First-principles data

Y₃VO₅(OH)₃ (No. 11) by r2SCAN+U → maximum phonon frequency 3763 1/cm, frequency of the uppermost LO branch as q → 0 3763 1/cm, average phonon frequency ⟨ω⟩ 613 1/cm, Debye temperature from the mean phonon frequency 1176 K, width of the largest phonon bandgap 2722 1/cm, vibrational zero-point energy 114.0 meV per atom
HgCd₂S₃ (mercury cadmium sulfide) (No. 36) by r2SCAN+rVV10 → maximum phonon frequency 301 1/cm, frequency of the uppermost LO branch as q → 0 301 1/cm, average phonon frequency ⟨ω⟩ 166 1/cm, Debye temperature from the mean phonon frequency 318 K, width of the largest phonon bandgap 78 1/cm, vibrational zero-point energy 30.9 meV per atom
Nb₃Br₈ (niobium bromide) (No. 164) by r2SCAN+rVV10 → maximum phonon frequency 308 1/cm, average phonon frequency ⟨ω⟩ 156 1/cm, Debye temperature from the mean phonon frequency 300 K, vibrational zero-point energy 29.0 meV per atom, constant-volume specific heat (Cv, 298 K) 0.283 J/g·K
KFe(HPO₃)₂ (No. 186) by r2SCAN+U → maximum phonon frequency 2561 1/cm, average phonon frequency ⟨ω⟩ 613 1/cm, Debye temperature from the mean phonon frequency 1175 K, width of the largest phonon bandgap 1347 1/cm, vibrational zero-point energy 113.9 meV per atom, constant-volume specific heat (Cv, 298 K) 0.717 J/g·K
Ca₂NiCoSi₄O₁₂ (No. 5) by r2SCAN+U → maximum phonon frequency 1143 1/cm, frequency of the uppermost LO branch as q → 0 1119 1/cm, average phonon frequency ⟨ω⟩ 465 1/cm, Debye temperature from the mean phonon frequency 891 K, width of the largest phonon bandgap 158 1/cm, vibrational zero-point energy 86.4 meV per atom
UTiNb₂O₁₀ (uranium titanium niobium oxide) (No. 70) by r2SCAN meta-GGA → maximum phonon frequency 1014 1/cm, frequency of the uppermost LO branch as q → 0 1014 1/cm, average phonon frequency ⟨ω⟩ 367 1/cm, Debye temperature from the mean phonon frequency 703 K, width of the largest phonon bandgap 27 1/cm, vibrational zero-point energy 68.2 meV per atom
BaGeP2 (I-42d) by r2SCAN+rVV10 → maximum phonon frequency 392 1/cm, frequency of the uppermost LO branch as q → 0 392 1/cm, average phonon frequency ⟨ω⟩ 189 1/cm, Debye temperature from the mean phonon frequency 363 K, width of the largest phonon bandgap 72 1/cm, vibrational zero-point energy 35.2 meV per atom
rock-salt TiN (No. 225) by r2SCAN meta-GGA → maximum phonon frequency 601 1/cm, average phonon frequency ⟨ω⟩ 393 1/cm, Debye temperature from the mean phonon frequency 755 K, width of the largest phonon bandgap 209 1/cm, vibrational zero-point energy 73.2 meV per atom, constant-volume specific heat (Cv, 298 K) 0.592 J/g·K; vs lab value: Debye temperature = 636 K (rock-salt (B1))
Ca₃Ta₂O₈ (calcium tantalum oxide) (No. 88) by r2SCAN meta-GGA → maximum phonon frequency 840 1/cm, average phonon frequency ⟨ω⟩ 347 1/cm, Debye temperature from the mean phonon frequency 665 K, width of the largest phonon bandgap 38 1/cm, vibrational zero-point energy 64.5 meV per atom, constant-volume specific heat (Cv, 298 K) 0.412 J/g·K
Ag₂NiF₅ (silver nickel fluoride) (No. 55) by r2SCAN+U (remark: has imaginary modes; may be too low, without LO-TO splitting) → maximum phonon frequency 425 1/cm
Bi₃O₅ (bismuth oxide) (No. 12) by r2SCAN meta-GGA (remark: has imaginary modes; may be too low, without LO-TO splitting) → maximum phonon frequency 552 1/cm
MnSc₂Se₂S₂ (No. 8) by r2SCAN meta-GGA → maximum phonon frequency 361 1/cm, frequency of the uppermost LO branch as q → 0 357 1/cm, average phonon frequency ⟨ω⟩ 185 1/cm, Debye temperature from the mean phonon frequency 356 K, width of the largest phonon bandgap 0 1/cm, vibrational zero-point energy 34.5 meV per atom
CuRh(SO4)2 (C2/m) by r2SCAN meta-GGA (remark: may be too low, without LO-TO splitting) → maximum phonon frequency 1213 1/cm
K₃PO₄ (No. 62) by r2SCAN meta-GGA → maximum phonon frequency 1071 1/cm, frequency of the uppermost LO branch as q → 0 1071 1/cm, average phonon frequency ⟨ω⟩ 354 1/cm, Debye temperature from the mean phonon frequency 680 K, width of the largest phonon bandgap 343 1/cm, vibrational zero-point energy 65.9 meV per atom
Y₃BiRu₄O₁₄ (yttrium bismuth ruthenium oxide) (No. 166) by r2SCAN meta-GGA (remark: may be too low, without LO-TO splitting) → maximum phonon frequency 700 1/cm
delafossite CuGaO₂ by r2SCAN meta-GGA → maximum phonon frequency 767 1/cm, frequency of the uppermost LO branch as q → 0 755 1/cm, average phonon frequency ⟨ω⟩ 350 1/cm, Debye temperature from the mean phonon frequency 672 K, width of the largest phonon bandgap 60 1/cm, vibrational zero-point energy 65.2 meV per atom
BaFe₂O₄ (barium iron oxide) (No. 36) by r2SCAN+U → maximum phonon frequency 793 1/cm, frequency of the uppermost LO branch as q → 0 789 1/cm, average phonon frequency ⟨ω⟩ 320 1/cm, Debye temperature from the mean phonon frequency 615 K, width of the largest phonon bandgap 37 1/cm, vibrational zero-point energy 59.6 meV per atom
A15 V₃Ga by r2SCAN meta-GGA → maximum phonon frequency 283 1/cm, average phonon frequency ⟨ω⟩ 199 1/cm, Debye temperature from the mean phonon frequency 382 K, width of the largest phonon bandgap 0 1/cm, vibrational zero-point energy 37.1 meV per atom, constant-volume specific heat (Cv, 298 K) 0.414 J/g·K; vs lab value: Debye temperature = 310 K (A15, calorimetric)
2-MnP4 (P-1) by r2SCAN meta-GGA → maximum phonon frequency 555 1/cm, average phonon frequency ⟨ω⟩ 343 1/cm, Debye temperature from the mean phonon frequency 657 K, width of the largest phonon bandgap 15 1/cm, vibrational zero-point energy 63.7 meV per atom, constant-volume specific heat (Cv, 298 K) 0.552 J/g·K
CsAuTe (cesium gold telluride) (No. 51) by r2SCAN+rVV10 → maximum phonon frequency 205 1/cm, frequency of the uppermost LO branch as q → 0 205 1/cm, average phonon frequency ⟨ω⟩ 75 1/cm, Debye temperature from the mean phonon frequency 143 K, width of the largest phonon bandgap 26 1/cm, vibrational zero-point energy 13.9 meV per atom
BaHBr (No. 129) by r2SCAN+rVV10 → maximum phonon frequency 970 1/cm, frequency of the uppermost LO branch as q → 0 970 1/cm, average phonon frequency ⟨ω⟩ 323 1/cm, Debye temperature from the mean phonon frequency 620 K, width of the largest phonon bandgap 586 1/cm, vibrational zero-point energy 60.1 meV per atom
Y₃AgO₆ (yttrium silver oxide) (No. 2) by r2SCAN meta-GGA → maximum phonon frequency 655 1/cm, frequency of the uppermost LO branch as q → 0 655 1/cm, average phonon frequency ⟨ω⟩ 323 1/cm, Debye temperature from the mean phonon frequency 620 K, width of the largest phonon bandgap 0 1/cm, vibrational zero-point energy 60.1 meV per atom
AuAl (Pnma) by r2SCAN meta-GGA → maximum phonon frequency 329 1/cm, average phonon frequency ⟨ω⟩ 163 1/cm, Debye temperature from the mean phonon frequency 314 K, width of the largest phonon bandgap 69 1/cm, vibrational zero-point energy 30.4 meV per atom, constant-volume specific heat (Cv, 298 K) 0.208 J/g·K
CoGe (Pnma) by r2SCAN meta-GGA (remark: may be too low, without LO-TO splitting) → maximum phonon frequency 327 1/cm
Ca₆TiO₈ (calcium titanium oxide) (No. 225) by r2SCAN meta-GGA → maximum phonon frequency 614 1/cm, frequency of the uppermost LO branch as q → 0 614 1/cm, average phonon frequency ⟨ω⟩ 321 1/cm, Debye temperature from the mean phonon frequency 616 K, width of the largest phonon bandgap 0 1/cm, vibrational zero-point energy 59.7 meV per atom
Cs2TiGe3O9 (P63/m) by r2SCAN meta-GGA → maximum phonon frequency 954 1/cm, average phonon frequency ⟨ω⟩ 356 1/cm, Debye temperature from the mean phonon frequency 682 K, width of the largest phonon bandgap 180 1/cm, vibrational zero-point energy 66.1 meV per atom, constant-volume specific heat (Cv, 298 K) 0.421 J/g·K
Zn(IO₃)(OH) (No. 9) by r2SCAN+rVV10 → maximum phonon frequency 3677 1/cm, frequency of the uppermost LO branch as q → 0 3677 1/cm
FeB-type YNi by r2SCAN meta-GGA → maximum phonon frequency 194 1/cm, average phonon frequency ⟨ω⟩ 128 1/cm, Debye temperature from the mean phonon frequency 246 K, width of the largest phonon bandgap 0 1/cm, vibrational zero-point energy 23.8 meV per atom, constant-volume specific heat (Cv, 298 K) 0.327 J/g·K
CaSn₅Se₆ (calcium tin selenide) (No. 12) by r2SCAN+rVV10 (remark: has imaginary modes; may be too low, without LO-TO splitting) → maximum phonon frequency 201 1/cm
antifluorite K₂Se (No. 225) by r2SCAN+rVV10 → maximum phonon frequency 173 1/cm, frequency of the uppermost LO branch as q → 0 173 1/cm, average phonon frequency ⟨ω⟩ 106 1/cm, Debye temperature from the mean phonon frequency 204 K, width of the largest phonon bandgap 0 1/cm, vibrational zero-point energy 19.7 meV per atom
K₃TaF₈ (potassium tantalum fluoride) (No. 186) by r2SCAN meta-GGA → maximum phonon frequency 635 1/cm, average phonon frequency ⟨ω⟩ 248 1/cm, Debye temperature from the mean phonon frequency 475 K, width of the largest phonon bandgap 66 1/cm, vibrational zero-point energy 46.1 meV per atom, constant-volume specific heat (Cv, 298 K) 0.573 J/g·K
RbBiS2 (R-3m) by r2SCAN+rVV10 → maximum phonon frequency 269 1/cm, frequency of the uppermost LO branch as q → 0 269 1/cm, average phonon frequency ⟨ω⟩ 132 1/cm, Debye temperature from the mean phonon frequency 254 K, width of the largest phonon bandgap 0 1/cm, vibrational zero-point energy 24.6 meV per atom